Q: What does r2SCAN+rVV10 shifted to the HSE06 gap give for K2BaNp2S7 (No. 139)?
A: The real part of the refractive index at 589 nm with the electric field perpendicular to c is 2.32 and the refractive index nc at 589 nm is 3.00.

Task: estimate the r2SCAN shifted to the HSE06 gap result for KDyO2 (No. 166).
Answer: real part of the refractive index at 589 nm with the electric field perpendicular to c 1.87 and refractive index nc at 589 nm 1.79

Q: What does r2SCAN shifted to the HSE06 gap give for LiSn(CO3)(PO4) (No. 11)?
A: The refractive index along the b axis at 589 nm is 1.56, the principal refractive index at 589 nm (21° from a) is 1.60 and the refractive index at 16° from [001] at a wavelength of 589 nm is 1.68.

Task: estimate the r2SCAN+rVV10 shifted to the HSE06 gap result for C12H15NOS (No. 2).
Answer: RI (λ = 589 nm, close to the ac-plane normal) 1.66, refractive index at 21° from [001] at a wavelength of 589 nm 1.94 and principal refractive index at 589 nm (37° from a) 2.15

Task: estimate the r2SCAN+U shifted to the HSE06 gap result for CsNiAsF6 (No. 5).
Answer: refractive index along the b axis at 589 nm 1.52, RI (λ = 589 nm, ⊥ ab plane) 1.55 and refractive index na at 589 nm 1.59

Q: What does r2SCAN+rVV10 shifted to the HSE06 gap give for Ba3SnS4 (Pmm2)?
A: The refractive index na at 589 nm is 2.69, the refractive index along the b axis at 589 nm is 2.69 and the refractive index nc at 589 nm is 2.38.

Q: What does r2SCAN+rVV10 shifted to the HSE06 gap give for Cs3NaNp2Se6 (No. 12)?
A: The RI (λ = 589 nm, ⊥ ab plane) is 2.30, the refractive index at 589 nm in a direction 38° from the b axis is 2.49 and the principal refractive index at 589 nm (38° from a) is 2.51.

Q: What does r2SCAN+rVV10 shifted to the HSE06 gap give for C2H4N5NaO6 (No. 15)?
A: The refractive index n for 589 nm light polarised almost normal to the a–b plane is 1.42, the refractive index along the b axis at 589 nm is 1.88 and the principal refractive index at 589 nm (5° from a) is 1.91.

Q: What does r2SCAN+rVV10 shifted to the HSE06 gap give for C12H6F2N2O2 (No. 2)?
A: The refractive index at 589 nm in a direction 26° from the b axis is 1.50, the refractive index at 29° from [001] at a wavelength of 589 nm is 1.99 and the principal refractive index at 589 nm (18° from a) is 2.09.

Q: What does r2SCAN shifted to the HSE06 gap give for Na2Ag2USe4 (No. 12)?
A: The refractive index na at 589 nm is 2.45, the RI (λ = 589 nm, ⊥ ab plane) is 2.72 and the refractive index along the b axis at 589 nm is 2.75.

Q: What does r2SCAN+U+rVV10 shifted to the HSE06 gap give for FePtCl6 (C2/c)?
A: The refractive index at 36° from [001] at a wavelength of 589 nm is 2.32, the principal refractive index at 589 nm (36° from a) is 2.39 and the refractive index along the b axis at 589 nm is 2.48.

Q: What does r2SCAN+rVV10 shifted to the HSE06 gap give for VTc2O9 (No. 36)?
A: The refractive index na at 589 nm is 4.00, the refractive index along the b axis at 589 nm is 2.56 and the refractive index nc at 589 nm is 2.32.

Q: What does r2SCAN shifted to the HSE06 gap give for Na2GaBS4 (No. 82)?
A: The real part of the refractive index at 589 nm with the electric field perpendicular to c is 2.27 and the refractive index nc at 589 nm is 2.21.

Task: estimate the r2SCAN+U shifted to the HSE06 gap result for Mg2CrF6 (No. 136).
Answer: real part of the refractive index at 589 nm with the electric field perpendicular to c 1.43 and refractive index nc at 589 nm 1.44

Task: estimate the r2SCAN+rVV10 shifted to the HSE06 gap result for CsHgTaCl6 (P312).
Answer: real part of the refractive index at 589 nm with the electric field perpendicular to c 2.94 and refractive index nc at 589 nm 1.92

Q: What does r2SCAN shifted to the HSE06 gap give for Cu2Zn3(AsO4)4 (No. 1)?
A: The refractive index at 589 nm in a direction 20° from the b axis is 1.92, the principal refractive index at 589 nm (axis close to the bc-plane normal) is 2.44 and the refractive index at 30° from [001] at a wavelength of 589 nm is 3.17.

Task: estimate the r2SCAN shifted to the HSE06 gap result for K3Np(PO4)2 (No. 11).
Answer: refractive index along the b axis at 589 nm 1.66, refractive index at 37° from [001] at a wavelength of 589 nm 1.66 and principal refractive index at 589 nm (37° from a) 1.67

Q: What does r2SCAN+U+rVV10 shifted to the HSE06 gap give for FeAlO2Cl2 (No. 25)?
A: The refractive index na at 589 nm is 2.07, the refractive index along the b axis at 589 nm is 1.97 and the refractive index nc at 589 nm is 2.00.

Task: estimate the r2SCAN+U+rVV10 shifted to the HSE06 gap result for TlCrSn2Cl8 (No. 2).
Answer: principal refractive index at 589 nm (40° from a) 2.09, refractive index at 38° from [001] at a wavelength of 589 nm 2.16 and refractive index at 52° from [001] at a wavelength of 589 nm 2.22

Task: estimate the r2SCAN+rVV10 shifted to the HSE06 gap result for BiCu2GaSe4 (I-42m).
Answer: real part of the refractive index at 589 nm with the electric field perpendicular to c 3.97 and refractive index nc at 589 nm 3.51

Task: estimate the r2SCAN+U shifted to the HSE06 gap result for CeTiV2O6 (P1).
Answer: refractive index at 58° from [001] at a wavelength of 589 nm 2.41, principal refractive index at 589 nm (57° from a) 2.63 and principal refractive index at 589 nm (43° from a) 2.82

Task: estimate the r2SCAN+rVV10 shifted to the HSE06 gap result for C40H16Br2N8O2 (No. 5).
Answer: refractive index along the b axis at 589 nm 1.51, principal refractive index at 589 nm (8° from a) 2.08 and refractive index n for 589 nm light polarised almost normal to the a–b plane 2.28

Task: estimate the r2SCAN shifted to the HSE06 gap result for RbCuCdF6 (Imma).
Answer: refractive index na at 589 nm 1.64, refractive index along the b axis at 589 nm 1.71 and refractive index nc at 589 nm 1.68

Q: What does r2SCAN+U shifted to the HSE06 gap give for RbAlVF6 (No. 74)?
A: The refractive index na at 589 nm is 1.44, the refractive index along the b axis at 589 nm is 1.45 and the refractive index nc at 589 nm is 1.44.

Q: What does r2SCAN+rVV10 shifted to the HSE06 gap give for TlAuSe (Pmma)?
A: The refractive index na at 589 nm is 3.91, the refractive index along the b axis at 589 nm is 4.43 and the refractive index nc at 589 nm is 4.43.

Task: estimate the r2SCAN shifted to the HSE06 gap result for CaGdCuS3 (No. 63).
Answer: refractive index na at 589 nm 2.69, refractive index along the b axis at 589 nm 2.60 and refractive index nc at 589 nm 2.67

Q: What does r2SCAN+U shifted to the HSE06 gap give for Mn6O7F5 (No. 8)?
A: The refractive index at 27° from [001] at a wavelength of 589 nm is 1.96, the principal refractive index at 589 nm (55° from a) is 2.26 and the RI (λ = 589 nm, close to the ac-plane normal) is 2.37.

Task: estimate the r2SCAN shifted to the HSE06 gap result for Rb3ZnH5 (No. 140).
Answer: real part of the refractive index at 589 nm with the electric field perpendicular to c 1.72 and refractive index nc at 589 nm 1.74

Q: What does r2SCAN shifted to the HSE06 gap give for EuLu2O4 (No. 62)?
A: The refractive index na at 589 nm is 2.12, the refractive index along the b axis at 589 nm is 3.41 and the refractive index nc at 589 nm is 2.24.

Q: What does r2SCAN shifted to the HSE06 gap give for Na14Al4O13 (P21/c)?
A: The principal refractive index at 589 nm (21° from a) is 1.57, the refractive index at 51° from [001] at a wavelength of 589 nm is 1.58 and the refractive index along the b axis at 589 nm is 1.59.

Task: estimate the r2SCAN shifted to the HSE06 gap result for Ag3SbSe3 (No. 14).
Answer: refractive index at 15° from [001] at a wavelength of 589 nm 3.77, principal refractive index at 589 nm (11° from a) 3.90 and refractive index along the b axis at 589 nm 4.05

Q: What does r2SCAN shifted to the HSE06 gap give for KLaFe(CN)6 (No. 163)?
A: The real part of the refractive index at 589 nm with the electric field perpendicular to c is 1.77 and the refractive index nc at 589 nm is 1.76.